Simulation summary

Compound & Symmetry & Functional & Remark & Net magnetic moment [μB/formula unit] \\
\hline
La$_2$InBi$_4$ & P$\bar{4}$m2, tetragonal & r²SCAN+rVV10 & - & 0.00 \\
Zr$_4$CN & Imma, orthorhombic & DFT-PBEsol & the magnetic order is undecided & 0.28 \\
La$_3$AuO$_4$ & P4/mmm, tetragonal & DFT-r2SCAN & - & 0.00 \\
orthorhombic copper germanate & - & DFT (LDA) & not the ground state & 0.54 \\
TaFe$_2$ & P6$_3$/mmc, hexagonal & r²SCAN+rVV10 & - & 4.3 \\
CsTiF$_4$ & P4/nmm, tetragonal & r²SCAN+U & - & 0.00 \\
RbLiNpCl$_6$ & P$\bar{3}$1c, trigonal & r²SCAN+U & - & 3.00 \\
Sc$_2$SbI$_2$ & P$\bar{3}$m1, trigonal & DFT-r2SCAN & - & 0.00 \\